First-principles data

1. Hf3TaS6TeSe (Cm): optB88-vdW unit cell volume 559.2 Å³, number of formula units Z 2, volume per atom 23.30 Å³
2. hafnium platinum selenide Hf3PtSe8 (C2/m): r²SCAN+D3(BJ)-ATM cell volume 595.5 Å³, number of formula units Z 2
3. alpha-Ga2O3 (R-3c): PET-OMat-S (machine-learned potential) volume of the conventional unit cell (hexagonal axes, Z = 6) 303.0 Å³, volume per atom 10.10 Å³
4. In4N3P (P3m1): PET-OMat-S (machine-learned potential) volume of the unit cell (8 atoms) 146.8 Å³, volume per atom 18.35 Å³
5. YAgSSe (Cmm2): MACE-MPA-0 (machine-learned potential) unit cell volume 374.5 Å³, number of atoms in the cell 16
6. intermetallic Mn5Al (Cmmm): r2SCAN unit-cell volume 166.2 Å³, number of formula units Z 2
7. intermetallic Ru3Cu2NiAl6 (Cmmm): PBEsol cell volume 309.3 Å³, number of formula units Z 2, volume per atom 12.89 Å³
8. rock-salt SnP (Fm-3m): PBEsol volume of the unit cell (8 atoms) 167.9 Å³
9. Ca3La3As2PS3 (Cm): PET-MAD-S 1.6 (machine-learned potential) volume of the conventional unit cell 636.6 Å³, number of formula units Z 2
10. dysprosium nickel antimonide DyNiSb (P42/mmc): PET-OMat-S (machine-learned potential) unit cell volume 134.6 Å³, number of atoms in the cell 6
11. tantalum niobium boride Ta2NbB6 (R-3m): PET-OMat-S (machine-learned potential) cell volume (hexagonal axes, 27 atoms) 250.0 Å³, volume per atom 9.258 Å³
12. MoAg (Cmmm): r2SCAN unit cell volume (Z = 2) 64.84 Å³
13. Sn2TeSe4S2 (C2): r²SCAN+D3(BJ) unit-cell volume 466.8 Å³, number of atoms in the cell 18
14. Te2AsPSe (C2/m): rVV10 volume of the unit cell (Z = 4) 536.3 Å³
15. HfSi2 (I4/mmm): PET-OMAD-S (machine-learned potential) unit cell volume (Z = 2) 94.55 Å³, volume per atom 15.76 Å³
16. copper silver chloride CuAgCl2 (P-4m2): GFN1-xTB (tight binding) (remark: doubtful: it relaxed to a cell whose proportions differ from the given one's by over 8%) volume of the conventional unit cell 95.25 Å³, number of formula units Z 1, volume per atom 23.81 Å³
17. antifluorite Li2Te (Fm-3m): PET-MAD-S 1.6 (machine-learned potential) volume of the conventional unit cell (12 atoms) 274.0 Å³
18. strontium zinc sulfide Sr4ZnS5 (I4/mmm): SevenNet-l3i5+D3(BJ) (machine-learned potential) volume of the conventional unit cell 502.4 Å³, number of formula units Z 2, volume per atom 25.12 Å³
19. Cs2MnP2O7 (Cc): PBE+U cell volume 981.1 Å³, number of atoms in the cell 48
20. intermetallic SrIr4Sn6 (I-42m): r2SCAN unit cell volume 480.5 Å³, number of atoms in the cell 22
21. Au2SnSe3 (Cc): r²SCAN+rVV10 unit cell volume 623.8 Å³, number of atoms in the cell 24, volume per atom 25.99 Å³
22. Sb2Se2Te (R-3m): PET-OMat-S+D3(BJ) (machine-learned potential) conventional cell volume (hexagonal axes) 423.0 Å³, number of formula units Z 3, volume per atom 28.20 Å³
23. Tl2HfSi3O9 (P63/m): r2SCAN volume of the conventional unit cell (Z = 2) 434.1 Å³
24. Al2Ga2NP3 (R3m): MACE-MPA-0 (machine-learned potential) conventional cell volume (hexagonal axes) 445.3 Å³, number of formula units Z 3
25. WC-type niobium nitride: rev-vdW-DF2 unit-cell volume 21.73 Å³, number of formula units Z 1
26. CuGaAl2Si2O10 (Pca21): r2SCAN cell volume V 693.1 Å³, number of atoms in the cell 64
27. mercury indium tin iodide HgIn2SnI4 (C2/m): r²SCAN+SOC conventional cell volume (16 atoms) 609.5 Å³
28. CsCl-type CaTl: vdW-DF unit cell volume 62.67 Å³, number of atoms in the cell 2
29. Hg2Mn3O8 (C2/m): r²SCAN+U unit cell volume 304.7 Å³, number of formula units Z 2
30. C12H12N2Te2 (P-1): rVV10 unit cell volume 315.3 Å³, number of atoms in the cell 28
31. Th2CN (I41/amd): r2SCAN unit-cell volume 294.4 Å³, number of atoms in the cell 16
32. Au2C3S3 (P-1): PET-OMAD-S (machine-learned potential) conventional cell volume 282.5 Å³, number of formula units Z 2, volume per atom 17.65 Å³